| crystal | symmetry | functional | volume of the unit cell (Z = 4) [Å³] |
|---|---|---|---|
| NiPdAuZn<sub>3</sub> | I4/mmm | SG4 | 324.4 |